First-principles data

K2LiMnCl6 (P-3m1)
functional: r²SCAN+U+rVV10
L*: 27
redness (a*): -6
color parameter b*: -8
C*_ab: 10

C₂H₄N₄S (P2₁/c, No. 14)
functional: r²SCAN+rVV10
calculated electronic band gap: 3.6 eV

beta-ZrSi (Cmcm)
functional: HLE17
remark: doubtful
mean carrier speed at the Fermi energy: 4.390 10⁵ m/s

ordered CdSnAs₀.₅P₁.₅ (C2, No. 5)
functional: r²SCAN+rVV10
κ_L along a at room temperature (BTE, r2SCAN): 12.41 W m-1 K-1
lattice thermal cond. κ_latt ∥ b (T = 300 K, r2SCAN, Boltzmann eq.): 11.12 W m-1 K-1
r2SCAN BTE lattice thermal conductivity along c at room temperature: 12.29 W m-1 K-1
MFP below which phonons contribute 50% of κ_lat at room temperature (r²SCAN, BTE): 328.6 nm
average lattice thermal conductivity κ_L at room temperature without isotope scattering (Boltzmann transport equation, r2SCAN): 12.31 W m-1 K-1
fractional four-phonon contribution to the inverse lifetime of heat-carrying phonons at room temperature from Boltzmann transport theory at the r2SCAN level: 17.0 %

GeSiC (Imm2, No. 44)
functional: PBEsol
lowest zone-center optical phonon frequency (negative if imaginary): 117.5 cm^-1

MgAg₂SiS₄ (I4̄, No. 82)
functional: WC
CBM effective mass: 0.21 m_e

K₂ZnPbO₄ (P2/m, No. 10)
functional: HISS+SOC
calculated electronic band gap: 3.6 eV

A15 Nb₃Ge, dilute-limit As incorporation
functional: r2SCAN
remark: it replaces Ge; with a chemical potential of -1.53 eV for the replaced atom
solution enthalpy referenced to the pure solute element: -1.92 eV

ZrAg₃In (Cmcm, No. 63)
functional: r2SCAN
product of resistivity and electron mean free path along the least favourable axis: 35.2 ×10⁻¹⁶ Ω m²

Hf₂N₂Se (100) (Immm, No. 71), 12.4-Å-thick slab
functional: r²SCAN+D3(BJ)
surface electron affinity: 3.1 eV

3C-SiC (F4̄3m, No. 216), +1% (110) biaxial strain
functional: r2SCAN
lowest zone-center optical phonon frequency (negative if imaginary): 774.1 cm^-1

TiNb₃C₂P₂ (112̄0) (P3m1, No. 156), 4.9-Å-thick slab
functional: LDA
density of states within about 0.2 eV of the Fermi energy: 0.515 states/eV per atom